Computed values

We ran PBEsol on hexagonal ReB2 [P63/mmc] (at 8 GPa) and found that its relative volume variation is -2.164 %.

When rhombohedral perovskite LAO (external pressure of 8 GPa) is calculated with PBEsol, the relative volume variation is -3.699 %.

When BGaP₂ [P-4m2] (external pressure of 3 GPa) is calculated with PBEsol, the relative volume variation is -2.406 %.

We ran PBEsol on 2H-zinc sulphide (external pressure of 10 GPa) and found that its relative volume variation is -9.663 %.

When ordered Sc₀.₅In₀.₅N [R3m] (external pressure of 5 GPa) is calculated with PBEsol, the relative volume variation is -3.243 %.

We ran LDA on C₄GePb₅ [R3m] (external pressure of 6 GPa) and found that its relative volume variation is -6.147 %.

We ran PBEsol on chalcopyrite-type LiN₂P (external pressure of 20 GPa) and found that its relative volume variation is -10.79 %.

We ran PBEsol on ZrSiO4 [I41/amd] (at 5 GPa) and found that its relative volume variation is -2.146 %.

We ran PBEsol on Ca₂IP [R-3m] (external pressure of 4 GPa) and found that its relative volume variation is -8.621 %.

We ran PBEsol on t-zirconium dioxide (external pressure of 7.5 GPa) and found that its relative volume variation is -3.595 %.

When MnSi₂Sr [I4/mmm] (external pressure of 2 GPa) is calculated with PBE, the relative volume variation is -3.249 %.

When nickeline (NiAs) [P63/mmc] (at 15 GPa) is calculated with PBEsol, the relative volume variation is -7.770 %.

When hcp Zn [P63/mmc] (at 20 GPa) is calculated with PBEsol, the relative volume variation is -15.11 %.

We ran PBEsol on T2-MgAl2C2 [P-3m1] (at 4 GPa) and found that its relative volume variation is -2.755 %.

When D022 TaAl3 [I4/mmm] (at 3 GPa) is calculated with PBEsol, the relative volume variation is -2.052 %.

When WC-type niobium nitride [P-6m2] (external pressure of 1.5 GPa) is calculated with PBEsol, the relative volume variation is -0.441 %.

We ran r2SCAN on CaZn2Sb2 [P-3m1] (at 3 GPa) and found that its relative volume variation is -5.246 %.

We ran PBEsol on hexagonal close-packed magnesium (external pressure of 6 GPa) and found that its relative volume variation is -11.80 %.

We ran PBEsol on γ-CuTi [P4/nmm] (external pressure of 1.5 GPa) and found that its relative volume variation is -0.993 %.

When wurtzite boron phosphide [P6₃mc] (external pressure of 2 GPa) is calculated with PBEsol, the relative volume variation is -1.143 %.

We ran PBEsol on layered LiCoO2 [R-3m] (at 6 GPa) and found that its relative volume variation is -3.464 %.

We ran PBEsol on cadmium thiogallate (CdGa₂S₄) (external pressure of 1.5 GPa) and found that its relative volume variation is -3.325 %.

When α-Zr [P63/mmc] (at 4.5 GPa) is calculated with PBEsol, the relative volume variation is -4.242 %.

When CdHgS2 [P3m1] (at 6 GPa) is calculated with PBEsol, the relative volume variation is -7.817 %.